First-principles data

PBE+D3(BJ) predicts that InGa<sub>3</sub>Se<sub>3</sub>S (P3m1) has a cell volume of 198.7 Å³ and a number of formula units Z of 1. r²SCAN+rVV10 gives (H3O)UO2(PO4) (P21/c) a cell volume of 617.8 Å³, a number of atoms in the cell of 48 and a volume per atom of 12.87 Å³. DFT-r2SCAN gives copper(I) selenide (C2/c) a cell volume of 218.6 Å³ and a number of formula units Z of 4. r²SCAN+U+rVV10 predicts that CsMo3I3Cl4 (P-31c) has a cell volume of 1461 Å³ and a number of atoms in the cell of 44.